* zinc monoxide (F-43m), -2.4% strain applied along the [110] axis: DFT-PBEsol theoretical density 5.775 g cm⁻³, average nearest-neighbour interatomic distance 1.967 Å, d_min(Zn–first shell) 1.967 Å, maximum distance from Zn to its first-shell neighbors 1.967 Å, average lateral strain 0.879 %; vs experiment: unstrained ZnO (phase not stated): density = 5606 kg/m³, or 5.606 g/cm³ (hexagonal)